We ran GAM on FrAg2CuTe2 (C2/m) (remark: doubtful: it relaxed to a cell whose proportions differ from the given one's by over 8%; without LO-TO splitting) and found that its highest optical phonon frequency at Γ is 231 1/cm. We ran hybrid DFT (HSE06) on BeHg2Zn2Se5 (I-4m2) (remark: without LO-TO splitting) and found that its highest optical phonon frequency at Γ is 479 1/cm.